{"compound": "Ba3ZrTi2O9", "space_group": "P-3m1, No. 164", "method": "r2SCAN", "electron density of states mass [m_e]": 2.7, "effective density of conduction states at 300 K [per cm³]": 1.1e+20, "distance to the next conduction band [eV]": 0.00, "hole mass [m_e]": 2.0, "hole density of states mass [m_e]": 6.2, "effective density of valence states at 300 K [per cm³]": 3.8e+20}
{"compound": "Cs4CeO4", "space_group": "C2/m", "method": "r2SCAN+rVV10", "electron mass (along b) [m_e]": 9.8, "electron mass (at 17° from [101]) [m_e]": 27}
{"compound": "HgS", "space_group": "P4_2/mnm, No. 136", "method": "r2SCAN+rVV10", "field gradient Vzz (S) [×10²¹ V/m²]": -3.89, "field gradient's asymmetry (S)": 0.81, "quadrupole coupling size (S) [MHz]": 6.53, "highest NQR line (S) [MHz]": 3.61}
{"compound": "Sn3As2Te2S4", "space_group": "R-3m, No. 166", "system": "free holes", "method": "HSE06+SOC", "Seebeck coefficient at 300 K (doping 1e+18 per cm³) [μV/K]": 410, "Seebeck coefficient at 300 K (doping 1e+19 per cm³) [μV/K]": 265, "Seebeck coefficient at 300 K (doping 1e+20 per cm³) [μV/K]": 94}
{"compound": "filled skutterudite NdOs4Sb12", "method": "r2SCAN", "bulk modulus [GPa]": 110}
{"compound": "Ga5AlP3As3", "space_group": "P3m1, No. 156", "system": "neutral arsenic vacancy (site 2 of 3), 36-atom host supercell", "method": "HSE06", "calculated widest gap near the Fermi level [eV]": 0.301, "calculated gap between filled and empty levels [eV]": 0.000}
{"compound": "MnPd3Au", "space_group": "C2/c, No. 15", "method": "r2SCAN", "remark": "metallic, and in good metals electrons carry most of the heat", "bulk over shear modulus": 3.11, "longitudinal sound speed [km/s]": 4.31, "transverse sound speed [km/s]": 2.05, "mean sound speed [km/s]": 2.30, "Debye temperature [K]": 276, "minimum lattice thermal conductivity [W/(m K)]": 0.76}
{"compound": "NiZrF6", "space_group": "Fm-3m", "system": "+1.5% biaxial strain in the (001) plane", "method": "PBEsol+U", "largest spin moment on one atom [μB]": 1.823}
{"compound": "Na2MnSe2S", "space_group": "C2/m, No. 12", "method": "r2SCAN", "field gradient Vzz (Mn) [×10²¹ V/m²]": 0.78, "field gradient's asymmetry (Mn)": 0.35, "quadrupole coupling size (Mn) [MHz]": 6.21, "highest NQR line (Mn) [MHz]": 1.82, "field gradient Vzz (Se) [×10²¹ V/m²]": -23.4, "field gradient's asymmetry (Se)": 0.18}
{"compound": "RbUTaO6", "space_group": "Imma, No. 74", "method": "r2SCAN", "mean electron effective mass [m_e]": 27.00}
{"compound": "monoclinic double perovskite Sr2CaMoO6", "system": "(10-1) facet", "method": "r2SCAN", "surface energy [J/m2]": 1.07}
{"compound": "TlY(BO3)2", "space_group": "R-3, No. 148", "method": "r2SCAN", "energy above hull [meV/atom]": 13, "cohesive energy [eV/atom]": 6.09, "density [g/cm³]": 5.82, "formation energy with spin-orbit coupling [eV/atom]": -2.516}
{"compound": "KLi2As", "space_group": "Pmmn, No. 59", "system": "for T = 300 K", "method": "r2SCAN", "lattice thermal conductivity (a) [W/(m K)]": 4.1, "lattice thermal conductivity (b) [W/(m K)]": 2.2, "lattice thermal conductivity (c) [W/(m K)]": 1.4}
{"compound": "Rh2CdSi", "space_group": "P4/mmm, No. 123", "method": "r2SCAN", "density [g/cm³]": 9.98, "energy above competing phases [meV/atom]": -31, "cohesive energy [eV/atom]": 4.80, "states at Fermi level [per eV per atom]": 0.31}
{"compound": "3R-LiTiS2", "space_group": "R-3m, No. 166", "method": "r2SCAN", "plasma frequency [eV]": 1.79, "rms Fermi velocity [×10⁵ m/s]": 2.94, "resistivity times mean free path [×10⁻¹⁶ Ω m²]": 46.7, "lowest plasma frequency [eV]": 0.10, "highest plasma frequency [eV]": 2.19, "resistivity times mean free path along best axis [×10⁻¹⁶ Ω m²]": 31.2}
{"compound": "amorphous Ta50Ti40Bi10 oxide", "method": "r2SCAN+rVV10", "remark": "a learned potential made the glass", "harmonic heat capacity (100 K) [J/(g K)]": 0.149, "harmonic heat capacity (150 K) [J/(g K)]": 0.222, "harmonic heat capacity (200 K) [J/(g K)]": 0.280, "harmonic heat capacity (250 K) [J/(g K)]": 0.324, "harmonic heat capacity (300 K) [J/(g K)]": 0.356, "harmonic heat capacity (400 K) [J/(g K)]": 0.399}
{"compound": "BiF3", "space_group": "Imm2, No. 44", "method": "HSE06", "calculated band gap [eV]": 6.58}
{"compound": "La6PtAs2Se3", "space_group": "C2/m", "method": "r2SCAN+rVV10", "net spin moment (with spin-orbit coupling) [μB per formula unit]": 0.44}
{"compound": "Bi2InS4F", "space_group": "C2/m, No. 12", "method": "r2SCAN+SOC", "undoped Seebeck coefficient (900 K) [μV/K]": -167}
{"compound": "rutile SnO2", "system": "neutral oxygen vacancy, neutral charge state", "method": "r2SCAN", "remark": "this method missed its lab check", "formation energy (against half a free O2 molecule) [eV]": 4.53}
{"compound": "HfTeS4", "space_group": "P2/m, No. 10", "method": "r2SCAN+rVV10", "electron mass (along b) [m_e]": 0.22, "electron mass (at 5° from a) [m_e]": 0.35, "electron mass (at 5° from the normal to the ab plane) [m_e]": 1.7}
{"compound": "Pd5BH4", "space_group": "C2/m, No. 12", "method": "r2SCAN with the coupling to phonons", "Sommerfeld coefficient γ in r2SCAN [mJ/(mol K²)]": 7.63}
{"compound": "SrNbO3", "space_group": "R-3c, No. 167", "method": "LDA", "density of states within about 0.4 eV of the Fermi level [states/eV per atom]": 0.250}
{"compound": "3C-SiC", "system": "ruthenium in an interstitial position", "method": "r2SCAN with HSE06 band edges", "remark": "further charges may be stable", "transition level above valence band (+2/+1) [eV]": 1.99, "transition level below conduction band (+2/+1) [eV]": 0.24}